Calculated properties

WNiPt (C2/c, No. 15), (13-1) surface, spin polarisation off; r²SCAN; surface energy σ: 2.67 J m-2
ordered Cu3Ta0.5Nb0.5Se4 (F-43m, No. 216), Pr atom occupying a Cu lattice site; r2SCAN with HSE06 band edges (remark: further charges may be stable); number of unpaired spins in the +2 charge state (4f electrons not counted): 0.00; number of unpaired spins in the +1 charge state (4f electrons not counted): 1; number of unpaired spins in the 0 charge state (4f electrons not counted): 0.00
In3Ga3AsSb5 (Cm, No. 8); v2-sregTM; average DOS within approximately ±0.4 eV of the Fermi level: 0.062 states/eV per atom
Y4Ni2In5 (P2/m, No. 10); r²SCAN; resistivity × MFP, worst axis: 27.9 ×10⁻¹⁶ Ω m²
SnGe4Si (Imm2, No. 44), P = 1.5 GPa; PBEsol; V/N: 23.6 Å³/atom
cesium lithium molybdate (P63, No. 173); r²SCAN; Li quadrupolar coupling magnitude: 0.018 MHz; Li NQR frequency ν_NQR (highest line): 0.009 MHz; principal component of the electric field gradient at the molybdenum site: 1.19 ×10²¹ V/m²; molybdenum electric field gradient (EFG) asymmetry parameter: 0.00; Mo quadrupolar coupling magnitude: 0.635 MHz; Mo NQR frequency ν_NQR (highest line): 0.190 MHz
ScIn2CrO6 (R3); r2SCAN+U and HSE06; 15 component of the elastic stiffness tensor in Voigt notation: -1.0 GPa
Sc4NiRu2Zn (R-3m, No. 166); r²SCAN; density of states at the Fermi energy: 0.56 per eV per atom
Y4ZrIn5 (P4/mmm, No. 123); r²SCAN; first-neighbor distance r(Zr–In): 3.15 Å; first-neighbor distance r(Y–In): 3.28 Å
ordered Sr0.5Ca0.5O (I41/amd, No. 141), La atom occupying a Sr lattice site, at the chemical potential limit most favorable to the defect; r2SCAN with HSE06 band edges (remark: further charges may be stable); energy of formation for net charge +2 with the electron chemical potential at the VBM: -3.76 eV; energy of formation for net charge +1 with the electron chemical potential at the VBM: -4.07 eV; energy of formation for net charge 0 with the electron chemical potential at the VBM: 0.93 eV
La6AuIn2 (P-62m, No. 189); r²SCAN; first-neighbor distance r(La–Au): 3.08 Å; first-neighbor distance r(La–In): 3.45 Å
Sr3BrCl5 (C2/m, No. 12); r2SCAN+rVV10; m* of holes at 3° from the a-axis: 3.3 m0; b-axis hole mass mh,b: 4.4 m0; m* of holes at 3° from the normal to (001): 11 m0
ScHfAg4 (P4/mmm, No. 123); r²SCAN; a-axis lattice constant: 3.532 Å; c-axis lattice parameter: 8.873 Å
AlOCl (Pca21); r2SCAN+rVV10; K/G: 1.40; longitudinal sound velocity: 4.68 km s⁻¹; shear sound velocity: 2.83 km s⁻¹; mean sound velocity vm: 3.13 km s⁻¹; T_Debye: 353 K; minimum lattice thermal conductivity κ_min: 0.83 W m-1 K-1
KCr3Se3 (P63/m, No. 176), temp. 300 K; r²SCAN; κL: 2.1 W m-1 K-1; isotopically pure κph: 2.2 W m-1 K-1; phonon thermal conductivity κph in grains of size 100 nm: 1.7 W m-1 K-1; lattice component of thermal diffusivity: 1.3 mm²/s; volumetric heat capacity at constant volume: 1.70 MJ/(m³ K); anharmonic phonon linewidth as a percentage of phonon frequency (weighted by heat capacity): 1.9
Ag3CmF7 (Cm, No. 8); r²SCAN; total magnetic moment: 6 μB per formula unit; net magnetization: 0.40 T; Fermi-level spin polarization: 100 %
CoRu2Cu (P4/mmm, No. 123); r²SCAN; magnetization M: 0.67 Bohr magnetons per atom
SrNi4Si (Pnma, No. 62); r²SCAN; formation energy: -0.32 eV atom⁻¹
LaPt2GaSi (P4/nmm, No. 129), (103) surface; r²SCAN; work function: 3.88 eV
barium titanate (C2221, No. 20), p-type conduction; r2SCAN+SOC; peak τ-scaled power factor σS²/τ at 300 K: 6.7 ×10¹⁰ W/(m K² s); peak τ-scaled power factor σS²/τ at 600 K: 18 ×10¹⁰ W/(m K² s); peak τ-scaled power factor σS²/τ at 900 K: 25 ×10¹⁰ W/(m K² s)
ordered LaAs0.8P0.2 (I4/mmm, No. 139); HSE06 (remark: doubtful: the gap is so narrow that the bands may be crossed or inverted); calculated E_gap: 0.05 eV
TmRuB2 (Pnma); r²SCAN; reflectivity for light of wavelength 450 nm: 41 %; reflectivity for light of wavelength 550 nm: 53 %; reflectivity for light of wavelength 633 nm: 51 %; reflectivity for light of wavelength 650 nm: 50 %
TaMnGaC (P63mc, No. 186); r²SCAN; calculated E_gap with SO coupling: 0.00 eV
CaMnNiAs2 (I-4m2, No. 119); r²SCAN (remark: metallic, and in good metals electrons carry most of the heat); K/G: 2.48; longitudinal sound velocity: 4.01 km s⁻¹; shear sound velocity: 2.05 km s⁻¹; mean sound velocity vm: 2.30 km s⁻¹; T_Debye: 261 K; minimum lattice thermal conductivity κ_min: 0.66 W m-1 K-1